TaInS$_{2}$ (P$\bar{6}$m2, No. 187) | r²SCAN | net moment 0.00 μB/formula unit
Ga$_{3}$Al$_{3}$Cu$_{2}$Fe$_{4}$ (I4/mmm, No. 139) | r²SCAN (remark: another spin order may be lower) | total spin moment per formula unit 7.05 μB
VTi$_{2}$O$_{4}$ (Fdd2, No. 43) | HSE06 | magnetic moment 1.00 μB per formula unit
Mg$_{2}$PBr (Pna2$_{1}$, No. 33) | r2SCAN+rVV10 | net magnetic moment 0.00 μB per formula unit
CuAuNi$_{2}$ (Cmmm, No. 65) | LAK (remark: another spin order may be lower) | net magnetic moment 1.38 μB/formula unit
Al$_{2}$Ni$_{5}$Co (I4/mmm, No. 139) | r2SCAN+rVV10 | net magnetic moment per formula unit 2.97 μB
Hf$_{2}$KSbS$_{6}$ (C2/m, No. 12) | r2SCAN+rVV10 | magnetic moment 0.00 μB per formula unit
Ta$_{3}$Hf$_{2}$LiP$_{6}$ (P6$_{3}$/mcm, No. 193) | r²SCAN | magnetic moment per formula unit 0.00 μB
Al$_{3}$CuFe$_{2}$ (P4/mmm, No. 123) | WC | net moment per formula unit 0.17 μB
LiCsTe (P4/nmm, No. 129) | r²SCAN | magnetic moment 0.00 μB per formula unit
gadolinium oxytelluride (I4/mmm, No. 139) | r²SCAN | net moment 0.00 μB per formula unit
PtPd$_{3}$Fe$_{4}$ (C222, No. 21) | r²SCAN (remark: another spin order may be lower) | magnetic moment 14.11 μB/formula unit
TlUP$_{2}$O$_{8}$ (P$\bar{3}$m1, No. 164) | r2SCAN+U | net magnetic moment per formula unit 1.00 μB
NiYSb$_{2}$ (P4/nmm, No. 129) | r2SCAN+rVV10 | net magnetic moment 0.00 μB/formula unit
Ni$_{7}$Rh (Fm$\bar{3}$m, No. 225) | LDA | magnetic moment 4.59 μB/formula unit
Mn$_{2}$Ag$_{3}$LiO$_{6}$ (C2/m, No. 12) | r2SCAN+U | total spin moment 0.00 μB/formula unit